{"formula": "hexagonal LiZnSi", "sg": "P6̄m2, No. 187", "xc": "r2SCAN+rVV10", "crystal density [g/cm³]": 3.69, "E_coh [eV per atom]": 2.90, "N(EF) [per eV per atom]": 0.144}
{"formula": "triclinic CuVF₈", "sg": "P1̄, No. 2", "xc": "r2SCAN+U", "crystal density [g/cm³]": 3.51, "signed distance to the hull of all other phases (positive above) [meV/atom]": 142}
{"formula": "monoclinic NiMn₂Cr₂O₈", "sg": "C2/m, No. 12", "xc": "DFT-r2SCAN", "crystal density [g/cm³]": 5.24, "signed distance to the hull of all other phases (positive above) [meV/atom]": 101, "E_coh [eV per atom]": 5.11}
{"formula": "PbSnO3", "sg": "R3c", "xc": "DFT-r2SCAN", "crystal density [g/cm³]": 9.10, "signed distance to the hull of all other phases (positive above) [meV/atom]": 62, "E_coh [eV per atom]": 4.50, "experiment": "PbSnO3 (phase not stated): density 8.1 g/cm³"}
{"formula": "monoclinic MgSiF₆ (magnesium silicofluoride)", "sg": "P2₁/c, No. 14", "xc": "DFT-r2SCAN", "crystal density [g/cm³]": 3.04, "signed distance to the hull of all other phases (positive above) [meV/atom]": -59, "E_coh [eV per atom]": 5.07}
{"formula": "AlGeTe", "sg": "R-3m", "xc": "r2SCAN+rVV10", "crystal density [g/cm³]": 4.47, "signed distance to the hull of all other phases (positive above) [meV/atom]": -36, "E_coh [eV per atom]": 3.77}
{"formula": "orthorhombic RbSrF₃ (rubidium strontium fluoride)", "sg": "Pnma, No. 62", "xc": "DFT-r2SCAN", "crystal density [g/cm³]": 3.80, "signed distance to the hull of all other phases (positive above) [meV/atom]": 41, "E_coh [eV per atom]": 4.69}
{"formula": "YTi2C2", "sg": "P-3m1", "xc": "DFT-r2SCAN", "crystal density [g/cm³]": 4.78, "signed distance to the hull of all other phases (positive above) [meV/atom]": 254, "E_coh [eV per atom]": 6.30, "N(EF) [per eV per atom]": 0.34}
{"formula": "ZrCoGa5", "sg": "P4/mmm", "xc": "DFT-r2SCAN", "crystal density [g/cm³]": 7.48, "E_coh [eV per atom]": 3.93, "N(EF) [per eV per atom]": 0.316}
{"formula": "ZrCuSiP", "sg": "P4/nmm", "xc": "DFT-r2SCAN", "crystal density [g/cm³]": 5.84, "signed distance to the hull of all other phases (positive above) [meV/atom]": 20, "E_coh [eV per atom]": 5.20, "N(EF) [per eV per atom]": 0.15}
{"formula": "L12 Cu₃Au", "sg": "Pm3̄m, No. 221", "xc": "DFT-PBE", "crystal density [g/cm³]": 11.92, "signed distance to the hull of all other phases (positive above) [meV/atom]": -15, "E_coh [eV per atom]": 3.45, "N(EF) [per eV per atom]": 0.28}
{"formula": "rhombohedral CaSnN₂", "sg": "R3̄m, No. 166", "xc": "r2SCAN+rVV10", "crystal density [g/cm³]": 5.98, "signed distance to the hull of all other phases (positive above) [meV/atom]": -132, "E_coh [eV per atom]": 4.52}